DFT results

crystal  symmetry  system  functional  average isomer shift relative to Ir metal [mm/s]
ZrTa4Ir5  P4/mmm, tetragonal  193Ir nuclear gamma resonance (NGR) spectrum  r2SCAN  0.96
Sc6CoIr5  Cmmm, orthorhombic  193Ir nuclear gamma resonance (NGR) spectrum  r2SCAN  1.32
Ho3Ir3Ga8  Immm  193Ir Mössbauer spectrum  r2SCAN  -0.22
Sc2Ir3Al  Cmmm  193Ir Mössbauer spectrum  r2SCAN  0.40